Benchmark for nevskite (BiSe) (P-3m1)

Heat capacity at 300 K
- lab: 55.5 J/(mol K) (heat capacity, 298.15 K)
- lab: 55.5 J/(mol K) (heat capacity, 298.15 K)
- calculated, r²SCAN+rVV10: 49.8 J/(K mol BiSe)